HSE06 with spin–orbit coupling gives BeGeAsP (I212121) an undoped Seebeck coefficient α at 600 K (scattering rate ∝ DOS) of 187 μV/K and an undoped Seebeck coefficient α at 900 K (scattering rate ∝ DOS) of 89 μV/K.
HSE06 with spin–orbit coupling gives Y2GeTaN5 (Cmc21) an undoped Seebeck coefficient α at 600 K (scattering rate ∝ DOS) of -711 μV/K and an undoped Seebeck coefficient α at 900 K (scattering rate ∝ DOS) of -544 μV/K.
HSE06 with spin–orbit coupling predicts that Ag2HgSiSe4 (I-42m) has an undoped Seebeck coefficient α at 600 K (scattering rate ∝ DOS) of -749 μV/K and an undoped Seebeck coefficient α at 900 K (scattering rate ∝ DOS) of -482 μV/K.
r²SCAN with spin–orbit coupling gives stannite Ag2CdGeSe4 (remark: The undoped crystal's own electrons and holes change the coefficient by 10 μV/K or more up to 10¹⁹ per cm³ at 600 K and up to 10²⁰ at 900 K, and the second set's often at heavier doping and lower temperature too. Those values, of which some even have their sign reversed, hang on the gap, and on giving electrons and holes the same relaxation time. r2SCAN usually makes a gap too narrow. HSE06 gives these bands a gap of 0.81 eV) an undoped Seebeck coefficient α at 300 K (scattering rate ∝ DOS) of -421 μV/K, an undoped Seebeck coefficient α at 600 K (scattering rate ∝ DOS) of -195 μV/K and an undoped Seebeck coefficient α at 900 K (scattering rate ∝ DOS) of -124 μV/K.
r²SCAN with spin–orbit coupling predicts that SrAg4Sb2 (R-3m) (remark: The undoped crystal's own electrons and holes change the coefficient by 10 μV/K or more up to 10²¹ per cm³ at 300 K, up to 10²¹ at 600 K and up to 10²¹ at 900 K, and the second set's often at heavier doping and lower temperature too. Those values, of which some even have their sign reversed, hang on the overlap, and on giving electrons and holes the same relaxation time. r2SCAN can close a real gap. HSE06 gives these bands no gap) has an undoped Seebeck coefficient α at 600 K (scattering rate ∝ DOS) of 4 μV/K and an undoped Seebeck coefficient α at 900 K (scattering rate ∝ DOS) of 1 μV/K.
HSE06 with spin–orbit coupling gives B20 RhGe (P213) an undoped Seebeck coefficient α at 300 K (scattering rate ∝ DOS) of -9 μV/K, an undoped Seebeck coefficient α at 600 K (scattering rate ∝ DOS) of -24 μV/K and an undoped Seebeck coefficient α at 900 K (scattering rate ∝ DOS) of -34 μV/K.